According to r2SCAN+D3(BJ), Hf4 S3 Se7 Sn1 (space group P3m1, No. 156) (-0.8% uniaxial strain along [1-100]) has a total energy per atom referenced to zero strain of 0.657 meV per atom and a uniaxial stress σ (positive in tension) of -1.009 GPa.
At the DFT-PBEsol level, cubic CdSe (space group F-43m, No. 216) (-1.6% uniaxial strain along [111]) shows a total energy per atom referenced to zero strain of 1.440 meV per atom and a uniaxial stress σ (positive in tension) of -0.917 GPa.
At the DFT (r2SCAN) level, silver mercury gallium telluride (AgHg2GaTe4) (space group I-42m, No. 121) (-0.75% biaxial strain in the (001) plane) shows a total energy per atom referenced to zero strain of 0.494 meV per atom and a mean biaxial stress (tension positive) of -0.317 GPa.
According to MEAM (force field), the Co-Cu compound Co5Cu (space group P2/m, No. 10) (+3% biaxial strain in the (010) plane, other dimensions held) has a total energy per atom referenced to zero strain of 22.64 meV per atom and a mean biaxial stress (tension positive) of 8.604 GPa.
At the DFT (r2SCAN) level, indium aluminum oxide (In3AlO6) (space group P-6m2, No. 187) (+0.8% uniaxial strain along [11-20]) shows a total energy per atom referenced to zero strain of 0.328 meV per atom and a uniaxial stress σ (positive in tension) of 1.238 GPa.
At the PET-OMat-S (machine-learned potential) level, half-Heusler ZrRuTe (+2.4% uniaxial strain along [111]) shows a total energy per atom referenced to zero strain of 7.014 meV per atom and a uniaxial stress σ (positive in tension) of 4.388 GPa.
At the SevenNet-0 (machine-learned potential) level, H-phase Ti2AlC (-1% uniaxial strain along [1-100]) shows a total energy per atom referenced to zero strain of 0.772 meV per atom and a uniaxial stress σ (positive in tension) of -1.744 GPa.
At the rigid-ion Morse (force field) level, calcium zinc oxide (Ca4ZnO5) (space group I4, No. 79) (+5.4% shear strain between [001] and [110]) shows a total energy per atom referenced to zero strain of 5.915 meV per atom and a shear stress τ of 2.736 GPa.